Compound & Space group & Theory & Result \\
\hline
K2HgSiS4 & C2 & r2SCAN+rVV10 & mean Bader basin volume (K) 20.8 Å³; mean Bader basin volume (Hg) 25.2 Å³; mean Bader basin volume (Si) 6.0 Å³; mean Bader basin volume (S) 32.1 Å³ \\
nickel ultraphosphate & P-1 & r2SCAN+U & shear modulus 38.9 GPa; Young's modulus 88.4 GPa; Poisson ratio 0.14; density 3.04 g/cm³; hydrostatic bulk modulus 39.6 GPa; universal anisotropy index 0.29 \\
Sr$_2$La$_2$O$_5$ & Cmcm & r2SCAN+rVV10 & volume 17 Å³/atom \\
Mg3Ag2Zn4 & C2/m & r²SCAN & interband ε2 (3 eV) 9.8; interband ε2 (5 eV) 1.7 \\
RbAg$_2$SbS$_4$ & P3$_2$21 & r2SCAN+rVV10 & bulk modulus 38 GPa \\
Ba$_3$In$_4$Bi$_4$ & Immm & r2SCAN+rVV10 & bulk modulus 34 GPa \\
BaAs & P-62m & r2SCAN+rVV10 & energy above hull 1 meV/atom; cohesive energy 3.95 eV/atom; density 4.93 g/cm³ \\
Lu$_7$Y$_8$CuO$_{16}$(O$_2$)$_8$ & P1 & r²SCAN & volume 12 Å³/atom \\